* magnesium selenate [I-4]: r2SCAN electron density-of-states effective mass 0.66 m_0, effective density of states at the conduction band edge at 300 K 1.4e+19 cm⁻³, gap to the next-higher conduction band 3.77 eV, energy spacing of the two uppermost valence bands 0.00 eV
* Rb2Mg(SeO4)2·6H2O [P21/c]: r2SCAN bulk elastic modulus 25 GPa
* Ba2SrZn2P4 [C2/m]: r2SCAN ΔHf -1.03 eV per atom
* RbKHf₆Ti₉C₁₂O₆ [P312]: r2SCAN modulus of rigidity (G) 99 GPa, elastic modulus (E) 248 GPa
* Rb2PuF7 [C2/c]: r²SCAN+U average atomic basin volume of rubidium from Bader analysis 25.0 Å³, average atomic basin volume of plutonium from Bader analysis 13.1 Å³, average atomic basin volume of fluorine from Bader analysis 14.1 Å³
* Al₅PAs₂Sb₂ [R3m]: PBEsol min. optical phonon freq. at Γ (imag. as negative) 39.63 cm-1, average lattice thermal conductivity at 300 K 24.69 W m⁻¹ K⁻¹, κL perpendicular to c at 300 K 28.75 W m⁻¹ K⁻¹, average κL at 300 K (isotopically pure) 24.96 W m⁻¹ K⁻¹
* VCrRhIr [Pmmm]: r2SCAN hyperbolic spectral bandwidth Δ(ħω) 0.00 eV, interband ε2 averaged over 800–2500 nm 66
* Ag2HgSnS4 [I-42m]: r²SCAN+rVV10 shifted to the HSE06 gap n∞ 2.75, optical permittivity ε_opt 7.56, real refractive index (589 nm) 2.79, Δn(λ → ∞) 0.041, 589 nm birefringence 0.188, energy at which direct absorption first reaches 1 per micrometre 0.97 eV